{"formula": "Hf2SbTe2", "sg": "P21/m", "xc": "r²SCAN+rVV10", "mean Hf Bader volume [Å3]": 15.6, "mean Sb Bader volume [Å3]": 34.5, "mean Te Bader volume [Å3]": 37.0}